Computed values

Calculations on Li6SnGe (space group No. 123) (spin-orbit: if heavy) with Eliashberg theory (on r2SCAN's linear response, with PBEsol's spin-orbit correction) yield a r2SCAN superconducting transition temperature from isotropic Eliashberg theory including any spin-orbit correction of 0.9 K, an anisotropic Eliashberg Tc with the r2SCAN functional (incl. SOC correction, if any) of 0.9 K, a r2SCAN e-ph coupling parameter λ (incl. SOC correction, if any) of 0.48, a logarithmic moment ω_log of the Eliashberg spectral function at the r2SCAN level, after any spin-orbit correction of 16.3 meV, an electronic heat capacity coefficient calculated with r2SCAN, after any correction for spin-orbit interaction of 8.94 mJ/(mol K²) and an intrinsic London penetration depth from r²SCAN, with any correction for spin-orbit coupling of 45 nm.